Simulation summary

With DFT-r2SCAN, we obtain for rhombohedral Hf4Co3Ir in R-3m, #166 an E_form of -0.59 eV/atom.

Calculations on orthorhombic LiBaLuS3 in Cmcm, #63 with DFT-r2SCAN yield an E_form of -2.23 eV/atom.

Calculations on La3RuSn in Fmmm with r2SCAN-L (remark: doubtful: it includes the strain energy of another functional's geometry) yield an E_form of -0.48 eV/atom.

With r2SCAN+rVV10, we obtain for KCmSiSe4 in P21 an E_form of -1.39 eV/atom.